First-principles data

MoV₂ in P3̄m1, trigonal, spin-orbit: if heavy / r2SCAN with the coupling to phonons / Sommerfeld coefficient γ in r2SCAN, with any correction for spin-orbit coupling: 11.86 mJ/(mol K²)
Ta₃ZrC₄ in I4/mmm, tetragonal / Eliashberg theory (on r2SCAN's linear response, with PBEsol's spin-orbit correction) / Sommerfeld coefficient γ in r2SCAN, with any correction for spin-orbit coupling: 10.14 mJ/(mol K²) / superconducting temperature by anisotropic Eliashberg theory in r2SCAN, with any correction for spin-orbit coupling: 9.5 K / electron-phonon coupling λ: 0.83 / superconducting temperature by isotropic Eliashberg theory: 9.1 K / spread of the superconducting gap over the Fermi surface in r2SCAN, with any correction for spin-orbit coupling: 30 % / London penetration depth without defects: 38 nm
Si₂Te₃ in P3̄1m, trigonal / Eliashberg theory (on r2SCAN's linear response, with PBEsol's spin-orbit correction) / Sommerfeld coefficient γ in r2SCAN, with any correction for spin-orbit coupling: 12.17 mJ/(mol K²) / superconducting temperature by anisotropic Eliashberg theory in r2SCAN, with any correction for spin-orbit coupling: 4.3 K / electron-phonon coupling λ in r2SCAN, with any correction for spin-orbit coupling: 0.77 / superconducting temperature by isotropic Eliashberg theory in r2SCAN, with any correction for spin-orbit coupling: 3.9 K / London penetration depth without defects in r2SCAN, with any correction for spin-orbit coupling: 117 nm / coherence length without defects in r2SCAN, with any correction for spin-orbit coupling: 60 nm
CuPdLi₂H₆ in Fm3̄m, cubic, spin-orbit: if heavy / r2SCAN with the coupling to phonons / Sommerfeld coefficient γ in r2SCAN, with any correction for spin-orbit coupling: 5.55 mJ/(mol K²)
ZnHo₂ in I4/mmm, tetragonal / r2SCAN with the coupling to phonons / Sommerfeld coefficient γ in r2SCAN, with any correction for spin-orbit coupling: 16.77 mJ/(mol K²)
AlGeO2 in R-3m / r2SCAN with the coupling to phonons / Sommerfeld coefficient γ in r2SCAN, with any correction for spin-orbit coupling: 1.45 mJ/(mol K²)
MgNbB4 in Pmma / r2SCAN with the coupling to phonons / Sommerfeld coefficient γ in r2SCAN, with any correction for spin-orbit coupling: 2.45 mJ/(mol K²)
NbTi₂C₂ in C2/c, monoclinic / r2SCAN with the coupling to phonons / Sommerfeld coefficient γ in r2SCAN, with any correction for spin-orbit coupling: 7.22 mJ/(mol K²)